First-principles data

PBEsol predicts that rhombohedral CaCN2 (R-3m) has an elastic constant C33 of 211.0 GPa, an elastic constant C44 of 5.95 GPa and a Poisson's ratio (Hill average) of 0.383. PBEsol gives V2SiN2S2 (P-6m2) a lowest optical phonon at the zone centre (negative if imaginary) of 154.6 cm⁻¹. r²SCAN+rVV10 gives monoclinic TlSbTeSe (P21/m) a net moment of 0.0 μB per atom. r²SCAN+rVV10 gives Zr3Pd4As4 (P-43m) a volume of 20 Å³ per atom. SCAN predicts that trigonal Ag9In2Sn (P-3m1) has a density of states within about 0.4 eV of the Fermi level of 0.282 states/eV per atom. r2SCAN predicts that ZrCuSi (Pnma) has an energy of formation of -0.7 eV per atom. PBEsol gives tetragonal LiMgPd2 (P4/mmm) a phonon-limited resistivity at 300 K along the best direction of 2.86 μΩ cm, a ratio of the highest to the lowest resistivity by direction of 1.02, a phonon-limited resistivity at 77 K by Ziman's formula of 0.48 μΩ cm, a rise of the phonon-limited resistivity with temperature at 300 K of 0.37 % per K, a Drude lifetime of the electrons at 300 K of 40.5 fs and a plasma energy in PBEsol of 6.45 eV. HSE06 predicts that KNaZn2As2 (P-3m1) has a calculated band gap of 1.2 eV. PBE0@PBE gives LiI (Fm-3m) (at 1 GPa) a calculated smallest direct gap of 6.156 eV. Experiment gives LiI (NaCl structure, Fm-3m) at ambient pressure a band gap of 6.1 eV. PET-OMAD-S+D3(BJ) (machine-learned potential) predicts that a free-standing 2D crystal of PbFCl-type CaHBr (1 monolayer) has a cleavage energy of 0.5 J/m². SevenNet-0+D3(BJ) (machine-learned potential) predicts that cubic MgO (Fm-3m) (ε_biax = -3.6% in the (111) plane, all other strains zero) has an energy relative to the unstrained cell of 33.52 meV/atom and a mean in-plane stress, positive in tension of -18.37 GPa. HSE06 gives monoclinic Pb3(PO4)2 (C2/c) a calculated least direct gap of 5.01 eV and a calculated band gap with spin-orbit coupling of 4.42 eV. r²SCAN+U gives AgCoF3 (Pnma) a net moment of 0.0 μB per atom. PBEsol gives trigonal CdHgSe2 (P3m1) a bulk modulus of 52 GPa. r2SCAN gives triclinic Pb6B10O21 (P-1) a density-of-states mass of the electrons of 2.32 mₑ, an electron mass in the lightest direction of 0.80 mₑ, an electron mass in the heaviest direction of 27.73 mₑ, an electrons' distance to the next band at their edge of 0.70 eV, a density-of-states mass of the holes of 2.11 mₑ and a hole mass in the lightest direction of 0.69 mₑ. PBE+SOC predicts that Ag (Fm-3m) (+4.5% shear strain between [001] and [110]) has a density of states within about 0.2 eV of the Fermi level of 0.265 states/eV per atom, a mean Fermi velocity of 14.20 10⁵ m/s and a shear stress of 1.732 GPa. r²SCAN+rVV10 predicts that cubic RbMnN2 (Fd-3m) has a density of 4.48 g/cm³, an energy above competing phases of 24 meV/atom, a cohesive energy of 3.87 eV/atom and a states at Fermi level of 0.43 per eV per atom. r²SCAN+rVV10 predicts that chalcopyrite InAlAs2 has a static permittivity of 12. r2SCAN gives orthorhombic KTaS3 (Pnma) a density of 3.77 g/cm³, an energy above competing phases of -23 meV/atom and a cohesive energy of 4.85 eV/atom. RPBE predicts that hexagonal AuCd (P63/mmc) (remark: without LO-TO splitting) has a top optical phonon of 168 cm⁻¹. r2SCAN gives tetragonal SrPd2AuSb (P4/nmm) a volume of 22 Å³ per atom. r2SCAN gives rock-salt ThS a density of 9.36 g/cm³, an energy above competing phases of -126 meV/atom, a cohesive energy of 6.49 eV/atom and a states at Fermi level of 0.63 per eV per atom. As measured, it has a density of 9.57 g/cm³ (cubic, theoretical density) and a cohesive energy of 6.55 eV per atom (heat of atomization). r2SCAN gives tetragonal RbLiMoO4 (I-4) a density of 3.23 g/cm³, an energy above competing phases of -11 meV/atom and a cohesive energy of 5.07 eV/atom. PBE predicts that trigonal CoAgAl3 (P3m1) has a density of states within about 0.2 eV of the Fermi level of 0.276 states/eV per atom.